crystal & space group & case & functional & result \\
\hline
C6H15Cl3CuN2O & Pna21 & - & rVV10 & lowest optical-branch frequency at the BZ center (negative for an imaginary mode) 32.07 cm⁻¹ \\
MgPtPd2 & P4/mmm & -2% equibiaxial strain in (001) & PET-OMat-S (machine-learned potential) & lowest optical-branch frequency at the BZ center (negative for an imaginary mode) 118.7 cm⁻¹ \\
Ge2BiGaSe5 & Cm & at the lattice parameters of Ge2BiSbSe5 & r2SCAN meta-GGA & lowest optical-branch frequency at the BZ center (negative for an imaginary mode) -138.3 cm⁻¹ \\
Sr2ScBiO6 & R-3 & - & r2SCAN+D3(BJ)-ATM & lowest optical-branch frequency at the BZ center (negative for an imaginary mode) -34.37 cm⁻¹; mean electronic dielectric constant ε∞ 4.376; long-wavelength index of refraction (isotropic average) 2.092; double refraction (ne − no) -0.025 \\
Mg4ZnO5 & R-3m & -1.6% equibiaxial strain in (0001) & DFT (PBEsol) & lowest optical-branch frequency at the BZ center (negative for an imaginary mode) 112.8 cm⁻¹; average lattice thermal conductivity at 300 K 16.47 W/(m·K); 300 K lattice thermal conductivity (LTC) transverse to the c axis 20.40 W/(m·K); c-axis component of the lattice thermal conductivity tensor at 300 K 8.605 W/(m·K); isotopically pure lattice thermal conductivity κ_pure at 300 K, averaged over x, y and z 17.53 W/(m·K) \\
HgF & I4/mmm & at 8 GPa & r2SCAN+D3(BJ) & lowest optical-branch frequency at the BZ center (negative for an imaginary mode) 43.79 cm⁻¹ \\
BaMg2P2O8 & P-3 & - & r2SCAN+D4 & lowest optical-branch frequency at the BZ center (negative for an imaginary mode) 66.67 cm⁻¹; mean electronic dielectric constant ε∞ 2.376; long-wavelength index of refraction (isotropic average) 1.542; double refraction (ne − no) 0.003 \\
SnZnSe2 & R3m & at 2 GPa & vdW-DF2 & lowest optical-branch frequency at the BZ center (negative for an imaginary mode) 31.88 cm⁻¹ \\
Hg2SeTe & P3m1 & - & SG4 & lowest optical-branch frequency at the BZ center (negative for an imaginary mode) 16.88 cm⁻¹ \\
La2FeNiO6 & R-3 & - & DFT (PBEsol) & lowest optical-branch frequency at the BZ center (negative for an imaginary mode) 30.57 cm⁻¹ \\
SnGeS4 & I-4 & +4.5% equibiaxial strain in (100) & PET-OMAD-S (machine-learned potential) & lowest optical-branch frequency at the BZ center (negative for an imaginary mode) 64.65 cm⁻¹ \\
silver tetrathiophosphate (Ag3PS4) & Pmn21 & - & r2SCAN meta-GGA & lowest optical-branch frequency at the BZ center (negative for an imaginary mode) 23.64 cm⁻¹; mean electronic dielectric constant ε∞ 6.435; long-wavelength index of refraction (isotropic average) 2.537 \\
Sc3As2S & P-3m1 & +1.2% equibiaxial strain in (0001) & HSE06 hybrid DFT & lowest optical-branch frequency at the BZ center (negative for an imaginary mode) 116.6 cm⁻¹ \\
BaMg2InGa & I4mm & - & PET-MAD-S 1.6 (machine-learned potential) & lowest optical-branch frequency at the BZ center (negative for an imaginary mode) 73.36 cm⁻¹ \\
Zr2InN MAX phase & - & - & PET-OMat-S (machine-learned potential) & lowest optical-branch frequency at the BZ center (negative for an imaginary mode) 58.58 cm⁻¹ \\
AgLiCu2Br4 & I222 & at the lattice parameters of KLiCu2Br4 & PET-OMAD-S (machine-learned potential) & lowest optical-branch frequency at the BZ center (negative for an imaginary mode) -27.15 cm⁻¹ \\